Simulation summary

crystal, space group, theory, result
orthorhombic BCrO4Pb, "Pnma, orthorhombic", r2SCAN+U, unit cell volume (28 atoms) 341.9 Å³
W4Se7S, Cm, PET-OMat-S+D3(BJ) (machine-learned potential), conventional cell volume 472.7 Å³; number of formula units Z 2
monoclinic AlSe4V, "P2/m, monoclinic", PBE+D3(BJ), volume of the unit cell (6 atoms) 121.2 Å³; volume per atom 20.20 Å³
tetragonal In2N4ScY, "P4mm, tetragonal", GGA-PBEsol, cell volume (8 atoms) 101.8 Å³; volume per atom 12.72 Å³
cubic BeFe2V, "Fm-3m, cubic", SevenNet-0 (machine-learned potential), unit-cell volume (Z = 4) 166.4 Å³
monoclinic CeRb2S4Sc, "P2/m, monoclinic", r2SCAN+rVV10, cell volume 214.6 Å³; number of formula units Z 1; volume per atom 26.83 Å³
cubic cadmium selenide, "F-43m, cubic", rSCAN, unit cell volume (Z = 4) 229.5 Å³
triclinic In4La4O11, "P1, triclinic", r²SCAN, cell volume V (Z = 1) 280.1 Å³